First-principles data

Compound & Space group & Method & Result \\
\hline
Ge1 Hf1 O6 Zr1 & P3m1 & CHGNet 0.3.0 (machine-learned potential) & conventional cell volume 95.42 Å³; number of formula units Z 1 \\
Br4 I2 Rb2 Te1 & I4/m & HSE & conventional cell volume (Z = 2) 731.5 Å³; volume per atom 40.64 Å³ \\
La1 Pt1 Sb1 & F$\bar{4}$3m & r²SCAN & conventional cell volume 319.4 Å³; number of formula units Z 4; volume per atom 26.62 Å³ \\
MgTe & Pmmn & DFT-LDA & conventional cell volume (12 atoms) 413.7 Å³ \\
Al1 Hg1 In1 Se4 & C2 & GGA-PBEsol & conventional cell volume (Z = 2) 380.0 Å³ \\
3R-MoSSe & - & DFT-LDA & conventional cell volume (hexagonal axes, 9 atoms) 162.0 Å³ \\
P1 Sc1 Te1 Zr1 & R3m & r²SCAN & conventional cell volume (hexagonal axes, 12 atoms) 260.5 Å³ \\
stannite-type AZTS & - & PET-OMAD-S+D3(BJ) (machine-learned potential) & conventional cell volume (16 atoms) 344.5 Å³ \\